Formula & Space group & Functional & Remark & Result \\
\hline
monoclinic C₄H₈N₂O₄ & C2/m & LDA & - & volume of the conventional unit cell 312.3 Å³; number of atoms in the cell 36 \\
AgNiP & P-6m2 & SevenNet-0 (machine-learned potential) & doubtful: it relaxed to a cell whose proportions differ from the given one's by over 8% & unit cell volume 45.59 Å³; number of formula units Z 1 \\